Calculated properties

crystal	symmetry	case	functional	remark	electron band mass [m_0]
Rb2Tl2PoO6	C2/m	-	r²SCAN	-	2.10
Rb2Sc2UTe6	C2/m	-	r2SCAN+rVV10	-	6.90
LiAc2NbO6	P21/c, No. 14	-	r²SCAN	-	2.10
C2H8N4O3	P21/c, No. 14	pressure: 0.5 GPa	TASK	doubtful	4.31